Computed values

Ti3C (Immm)
functional: DFT-r2SCAN
mean Bader effective charge Q_B of Ti: 0.82 e
mean Bader effective charge Q_B of C: -2.47 e

Ca12Pd6Bi (Im-3)
functional: DFT-r2SCAN
mean Bader effective charge Q_B of Ca: 1.24 e
mean Bader effective charge Q_B of Pd: -1.98 e
mean Bader effective charge Q_B of Bi: -2.38 e

Ca2Cu (C2/m)
functional: DFT-r2SCAN
mean Bader effective charge Q_B of Ca: 1.01 e
mean Bader effective charge Q_B of Cu: -1.87 e

La2AgO (Cmcm)
functional: DFT-r2SCAN
mean Bader effective charge Q_B of La: 1.22 e
mean Bader effective charge Q_B of Ag: -0.99 e
mean Bader effective charge Q_B of O: -1.45 e

Ba3U2SnS9 (P-3m1)
functional: r2SCAN+rVV10
mean Bader effective charge Q_B of Ba: 1.60 e
mean Bader effective charge Q_B of U: 2.08 e
mean Bader effective charge Q_B of Sn: 1.48 e
mean Bader effective charge Q_B of S: -1.16 e

Sc3Cu2Zn4 (C2/m)
functional: DFT-r2SCAN
mean Bader effective charge Q_B of Sc: 1.54 e
mean Bader effective charge Q_B of Cu: -0.93 e
mean Bader effective charge Q_B of Zn: -0.69 e

BaCm2Si2S8 (Cc)
functional: DFT-r2SCAN
mean Bader effective charge Q_B of Ba: 1.54 e
Bader partial charge averaged over Cm sites: 1.93 e
mean Bader effective charge Q_B of Si: 2.70 e
mean Bader effective charge Q_B of S: -1.35 e

BaAg6Sn2 (P4/mmm)
functional: DFT-r2SCAN
mean Bader effective charge Q_B of Ba: 1.29 e
mean Bader effective charge Q_B of Ag: -0.14 e
mean Bader effective charge Q_B of Sn: -0.24 e

La2Au3GaGe4 (P-4m2)
functional: DFT-r2SCAN
mean Bader effective charge Q_B of La: 1.62 e
mean Bader effective charge Q_B of Au: -1.00 e
mean Bader effective charge Q_B of Ga: 0.00 e
mean Bader effective charge Q_B of Ge: -0.06 e

Pb2TcBr8 (C2/m)
functional: r2SCAN+rVV10
mean Bader effective charge Q_B of Pb: 1.17 e
mean Bader effective charge Q_B of Tc: 1.41 e
mean Bader effective charge Q_B of Br: -0.47 e

Cs3NaCe3Te8 (R-3m)
functional: r2SCAN+rVV10
mean Bader effective charge Q_B of Cs: 0.78 e
mean Bader effective charge Q_B of Na: 0.85 e
mean Bader effective charge Q_B of Ce: 1.70 e
mean Bader effective charge Q_B of Te: -1.04 e

La3FeSb (Pm-3m)
functional: r2SCAN+rVV10
mean Bader effective charge Q_B of La: 0.97 e
mean Bader effective charge Q_B of Fe: -1.10 e
mean Bader effective charge Q_B of Sb: -1.82 e

CaLaPdGe2 (C2/m)
functional: DFT-r2SCAN
mean Bader effective charge Q_B of Ca: 1.39 e
mean Bader effective charge Q_B of La: 1.41 e
mean Bader effective charge Q_B of Pd: -0.92 e
mean Bader effective charge Q_B of Ge: -0.94 e

Mg5CrRh6 (Immm)
functional: DFT-r2SCAN
mean Bader effective charge Q_B of Mg: 1.59 e
mean Bader effective charge Q_B of Cr: 0.92 e
mean Bader effective charge Q_B of Rh: -1.47 e

BaCu2Zn9 (I41/amd)
functional: DFT-r2SCAN
mean Bader effective charge Q_B of Ba: 1.15 e
mean Bader effective charge Q_B of Cu: -0.36 e
mean Bader effective charge Q_B of Zn: -0.05 e

Rb2UO2Cl4 (C2/m)
functional: r2SCAN+rVV10
mean Bader effective charge Q_B of Rb: 0.88 e
mean Bader effective charge Q_B of U: 2.87 e
mean Bader effective charge Q_B of O: -0.94 e
mean Bader effective charge Q_B of Cl: -0.69 e